HgAl₂Te₄ (No. 12)
functional: r²SCAN+rVV10
energy of exfoliation: 20.2 meV/Å^2

ordered Na₀.₂₅Li₀.₇₅I (No. 4)
functional: r²SCAN+rVV10
volume per atom: 34.5 A^3/atom

NiCuAl (No. 156)
functional: r2SCAN
lowest ω_opt(Γ) (< 0 if imaginary): 109.3 cm-1
phonon-limited in-plane resistivity ρ_ab at 300 K: 8.874 μΩ cm
300 K lattice-scattering resistivity along c: 6.219 μΩ cm
electron-phonon coupling strength λ: 0.227
average distance an electron travels between collisions at 300 K: 11.91 nm

NbIr (P4/mmm)
functional: LDA
lowest ω_opt(Γ) (< 0 if imaginary): 151.5 cm-1

LuMgO(BO₃) (No. 12)
functional: PBE
D_calc: 5.78 g/cc
cohesive energy per atom: 6.39 eV/atom

hexagonal close-packed Rb
functional: PBEsol
polycrystalline transverse sound velocity: 0.654 km/s
Debye temperature Θ_D from the average sound velocity: 49.74 K
measured: Rb (bcc, Im-3m): transverse speed of sound = 770 m/s, or 0.77 km/s; Rb (phase not stated): Debye temperature = 56 K (limit as T approaches 0 K)

Rb2MnO3 (C2/c)
functional: r²SCAN+U
D_calc: 4.34 g/cc
signed distance to the hull of all other phases (positive above): 75 meV per atom

GeO₂ (No. 141)
functional: HSE06
formation energy from the elements: -1.63 eV/atom
measured: GeO2 (β, trigonal, P3121): formation enthalpy = -555 kJ/mol, or -1.92 eV/atom

AgCdZnF₅ (No. 47), NM calculation
functional: r²SCAN+U
calculated min. direct gap: 2.24 eV

germanium grown at 700 °C with gallium and tin doping concentrations of 10^20.05 and 10^20 cm⁻³
functional: r²SCAN
remark: an upper limit
log10 of the compensating charge concentration in cm⁻³: 12

Ca₃MgSe₄ (No. 123)
functional: r²SCAN+rVV10
D_calc: 3.90 g/cc
signed distance to the hull of all other phases (positive above): 34 meV per atom
cohesive energy per atom: 4.49 eV/atom

Mn₂Cr₂VSe₆ (No. 148)
functional: r2SCAN
formation energy from the elements: -0.91 eV/atom

Sr2UN3Br (P63/mmc)
functional: r2SCAN
volume per atom: 20.9 A^3/atom

ordered CdS₀.₅Se₀.₅ (No. 156), (112̄0) face, d_slab = 6.4 Å
functional: HSE06@PBE
calculated band-gap energy: 2.63 eV

α-Al₂O₃ (No. 167)
functional: r2SCAN
G: 165 GPa
elastic modulus (E): 407 GPa
measured: shear modulus = 152 GPa (α, 99.5% purity commercial ceramic), Young's modulus = 390 GPa (α, ceramic)

Li₂(N₃)Cl (No. 12)
functional: r2SCAN
remark: without LO-TO splitting
maximum zone-center phonon frequency (no LO-TO splitting): 2211 cm-1

GaOCl (No. 29), orbitals: Cl Ga O
functional: r²SCAN+D4
O p contribution to the monolayer conduction band minimum: 1 %

RbNbMoO₆ (No. 3)
functional: r2SCAN
magnetic moment per atom: 0.00 μ_B/atom

In₂BPSb₂ (No. 119)
functional: PET-OMAD-S (machine-learned potential)
compression modulus: 62 GPa

(As4S4)(SI2) (P1)
functional: r²SCAN+D4
D_calc: 3.45 g/cc
signed distance to the hull of all other phases (positive above): 133 meV per atom

LiNi₂Tl (No. 194), Li-site Ag (Ag_{Li}), 1-in-6 replacement
functional: PBE
remark: doubtful: it includes the strain energy of another functional's geometry
substitution energy E_sub: 0.85 eV

Bi₅SbTe₂Se₇, 2D form
functional: r2SCAN
E_mix (reference: Bi₅SbTe₉ and Bi₅SbSe₉ sheets of the same type): 27.38 meV per atom

Cs₂VF₄ (No. 139)
functional: r²SCAN+U
formation energy from the elements: -3.02 eV/atom

Rb₃PdF₅ (No. 127)
functional: r²SCAN+rVV10
magnetic moment per atom: 0.00 μ_B/atom